Simulation summary

| Crystal | Symmetry | Method | Result |
|---|---|---|---|
| Al2 C1 Te1 | I-42d | r2SCAN meta-GGA | energy above hull 103 meV/atom; cohesive energy 4.53 eV/atom; density 4.31 g/cm³; formation energy with spin-orbit coupling -0.254 eV/atom |
| C6H20N3O8P | P21 | r2SCAN+rVV10 | energy above hull 103 meV/atom; cohesive energy 4.26 eV/atom; density 1.57 g/cm³ |
| In1 O3 Sc1 | Pnma | r2SCAN meta-GGA | energy above hull 141 meV/atom; cohesive energy 5.70 eV/atom; density 5.78 g/cm³ |
| Cu4 P10 Pb1 | R3m | r2SCAN meta-GGA | energy above hull 0.0 meV/atom; cohesive energy 3.67 eV/atom; density 4.60 g/cm³; formation energy with spin-orbit coupling -0.174 eV/atom |